Computed values

Within r2SCAN+rVV10, La8Sn3Bi3 (space group C2) is found to have a bulk modulus of 52 GPa.
PtRh2Te2 (space group Ibam) was studied in r2SCAN meta-GGA, where its bulk modulus equals 145 GPa.
Hf₂Pd₂Zn₃ (space group C2/m) was studied in r2SCAN meta-GGA, where its bulk modulus equals 143 GPa.
Within r2SCAN+U, ZnMnSnO₄ (space group P4₁22) is found to have a bulk modulus of 154 GPa.